First-principles data

Within DFT-r2SCAN, β-Ga$_2$O$_3$(001) contacted by MgIn is found to have an interface energy of -2.49 J/m².
Within DFT-r2SCAN, NiSi on 4H-SiC(000-1) is found to have an interface energy of 1.95 J/m².
Within DFT-r2SCAN, Mo3Ga on InAlAs2(001) is found to have an interface energy of 1.23 J/m².
Within DFT-r2SCAN, CaGe on SiGe(110) is found to have an interface energy of 0.49 J/m².
Ge(001) contacted by La$_3$Se$_4$ was studied in DFT-r2SCAN, where its interface energy equals 0.74 J/m².
diamond(111) contacted by LaH$_2$ was studied in DFT-r2SCAN, where its interface energy equals 2.70 J/m².
Within DFT-r2SCAN, GaN(0001) contacted by TiGa$_3$ is found to have an interface energy of 0.56 J/m².
Within DFT-r2SCAN, diamond(111) contacted by VH$_2$ is found to have an interface energy of 0.53 J/m².
GaN(10$\bar{1}$0) contacted by WIr$_3$ was studied in DFT-r2SCAN, where its interface energy equals 2.28 J/m².
CdZnTe$_2$(001) contacted by Ni was studied in DFT-r2SCAN, where its interface energy equals 1.27 J/m².
Zr2Si on F-terminated diamond(110) was studied in DFT-r2SCAN, where its interface energy equals -3.03 J/m².
Within DFT-r2SCAN, Si(001) contacted by TaB is found to have an interface energy of 2.05 J/m².